Calculated properties

When ReScSr$_{2}$O$_{6}$ (Fm$\bar{3}$m, #225) is calculated with PBEsol, the cell volume is 506.6 Å³ and the number of formula units Z is 4.

When MoZn$_{2}$YO$_{6}$ (P2$_{1}$/c, #14) is calculated with r2SCAN, the cell volume (40 atoms) is 530.8 Å³.

When AlRhZr$_{2}$ (Amm2, #38) is calculated with r2SCAN, the cell volume is 151.7 Å³, the number of formula units Z is 2 and the volume per atom is 18.96 Å³.

We ran PBEsol on CePtGa3 (I-4m2) and found that its cell volume is 183.2 Å³, its number of atoms in the cell is 10 and its volume per atom is 18.32 Å³.

We ran r²SCAN+rVV10 on AlCl3 (P63/mmc) and found that its cell volume (8 atoms) is 215.0 Å³.

We ran HSEsol on BaNaSb (P6$_{3}$/mmc, #194) and found that its cell volume is 203.3 Å³ and its number of formula units Z is 2.

We ran PBEsol on BaAl2S4 (I422) and found that its cell volume (Z = 2) is 347.3 Å³.

We ran r2SCAN on TiHfN$_{2}$ (I4$_{1}$/amd, #141) and found that its cell volume is 170.6 Å³ and its number of formula units Z is 4.

When Ga$_{5}$Rh$_{6}$Sc (Cmmm, #65) is calculated with PET-OMat-S (machine-learned potential), the cell volume is 345.1 Å³ and the number of formula units Z is 2.

When RuCoEuSi$_{2}$ (I$\bar{4}$m2, #119) is calculated with r2SCAN, the cell volume (10 atoms) is 163.8 Å³.

When SnZrTh (I4/mmm, #139) is calculated with r²SCAN+rVV10, the cell volume (12 atoms) is 328.0 Å³ and the volume per atom is 27.33 Å³.

We ran SevenNet-l3i5 (machine-learned potential) on BiAgCuF$_{8}$ (Cm, #8) and found that its cell volume (22 atoms) is 339.8 Å³.